Computed values

Within HSE, interstitial H at the NiSi0.5Ge0.5(10-1)/Si0.5Ge0.5(111) interface (1.88 × 10¹⁴ atoms per square centimeter) (remark: an idealized interface; the same calculation in r2SCAN failed its lab check) is found to have an interstitial site energy in the bulk-like region of Si0.5Ge0.5, referenced to the main interfacial site of 1.63 eV, an energy at an interstitial site in the interface with respect to the main interfacial site of 0.00 eV, an energy change on moving the impurity from the main interface site to the Ge site in the first atomic layer of NiSi0.5Ge0.5 of -0.11 eV and an interstitial site energy in the bulk-like region of NiSi0.5Ge0.5, referenced to the main interfacial site of 0.63 eV.